PbSi7C2 (Imm2) was studied in optB88-vdW, where its cell volume V (20 atoms) equals 328.0 Å³.
Within rVV10, RbKHgP (P63mc) is found to have a cell volume V of 258.0 Å³ and a number of formula units Z of 2.
Sn3GeS8 (R-3m) was studied in r²SCAN+rVV10, where its cell volume V (hexagonal axes) equals 811.4 Å³ and its number of atoms in the cell equals 36.
Al5Se8 (R-3m) was studied in r²SCAN+rVV10, where its cell volume V (hexagonal axes, 39 atoms) equals 815.1 Å³ and its volume per atom equals 20.90 Å³.
Within r²SCAN+rVV10, RbTlGa2Br8 (R-3) is found to have a cell volume V (hexagonal axes) of 1227 Å³ and a number of formula units Z of 3.
Within r²SCAN+rVV10, antifluorite Na2Te is found to have a cell volume V (12 atoms) of 378.0 Å³ and a volume per atom of 31.50 Å³.
Ba2Bi (I4/mmm) was studied in DFT-PBE, where its cell volume V equals 557.4 Å³, its number of atoms in the cell equals 12 and its volume per atom equals 46.45 Å³.
ZnIBr (P3m1) was studied in r²SCAN+rVV10, where its cell volume V (Z = 1) equals 94.53 Å³.
Within OFR2, AlZrCN (R3m) is found to have a cell volume V (hexagonal axes, 12 atoms) of 131.2 Å³.
Within PET-OMat-S (machine-learned potential), NbAu4 (I4/m) is found to have a cell volume V of 178.1 Å³, a number of atoms in the cell of 10 and a volume per atom of 17.81 Å³.
Y3ScIn4O12 (Pm) was studied in DFT-PBEsol, where its cell volume V (20 atoms) equals 252.4 Å³ and its volume per atom equals 12.62 Å³.
Within DFT (r2SCAN), Zr3Cu4Si2 (P-62m) is found to have a cell volume V of 138.4 Å³, a number of formula units Z of 1 and a volume per atom of 15.38 Å³.